DFT results

At the r2SCAN+rVV10 level, I41/amd HfSiO4(100) on Immm Sr2PdO3(101) shows a work of separation (WoS) of 0.815 J m⁻², a shortest film–substrate distance of 1.92 Å and a potential step due to the interface dipole of 2.88 eV. At the PBEsol+U level, RhF4 (No. 43) shows a largest longitudinal component of the piezoelectric stress tensor in any direction of 0.23 C m⁻², a longitudinal d_max of 8.3 pC/N, a maximum shear piezoelectric coefficient d of 6.8 pC/N, a magnitude of the piezoelectric charge constant under hydrostatic pressure of 7.7 pC/N, a highest longitudinal piezoelectric coefficient g of 238 mV m/N and a (k_t²)_max of 5.1 %. At the DFT-r2SCAN level, BaCdO2 (I-42d) shows a formation energy of -1.96 eV/atom. According to r2SCAN with HSE06 band edges, O-site F (F_O) in Sr6YAl(BO3)6 (No. 148) (Wyckoff position 18f (0.01, 0.26, 0.2)) (remark: further charges may be stable) has a transition level ε(+1/-1) measured from the VBM of 5.18 eV and a transition level ε(+1/-1) measured down from the CBM of 1.64 eV. According to DFT-r2SCAN, Y2CuInS4 (No. 63) has a vibrational free energy at 50 K of 31 meV/atom, a vibrational free energy at 100 K of 26 meV/atom, a vibrational free energy at 200 K of 5 meV/atom, a vibrational free energy at 298 K of -27 meV/atom, a vibrational free energy at 600 K of -166 meV/atom and a vibrational free energy at 1000 K of -410 meV/atom. At the DFT-r2SCAN level, LaCuTeS (No. 14) (at a temperature of 600 K) shows a cubic force at classical thermal amplitudes (% of harmonic) of 29, a percent 4-phonon contribution to τ⁻¹ of heat-carrying phonons of 15 and a tunnelling contribution as a percentage of thermal conductivity of 20. At the DFT-HSE06 level, Zn-site Li (Li_Zn) in CaZnO2 (No. 33) shows a transition level ε(+1/-1) measured from the VBM of 0.93 eV and a transition level ε(+1/-1) measured down from the CBM of 2.92 eV. According to DFT-r2SCAN, LaCuO2 (No. 194) has a mean sound velocity (Debye average) of 2.42 km/s, a longitudinal sound velocity along the fastest direction of 6.18 km/s, a slowest speed of sound in any crystal direction of 1.39 km/s, a polycrystalline specific acoustic impedance ρv_L of 27.8 MRayl and a minimum lattice thermal conductivity at 300 K (Cahill model) of 0.71 W/(m K). According to DFT-r2SCAN, MnNi14Ir (No. 38) has a net magnetic moment μ of 0.88 μB/atom. According to DFT-HSE06, Mg-site Sb (Sb_Mg) (site 3 of 3) in ordered Mg0.375Zn0.625O (No. 160) (1 in every 9 substituted) (remark: doubtful: the run may have ended in a false, metastable or unconverged electronic or spin state) has a calculated widest band gap in the vicinity of the Fermi level of 2.246 eV. According to DFT-HSE06, RaFe2F7 (No. 2) has a maximum magnitude of the atomic-sphere moment μ(Fe) of 4.05 μ_B and a maximum magnitude of the atomic-sphere moment μ(F) of 0.12 μ_B. According to r2SCAN+rVV10 with HSE06 band edges, F on S's site in Ge8Se7S (P-1) (in the growth that favours it most) has a defect formation enthalpy with the Fermi energy at midgap of 1.31 eV.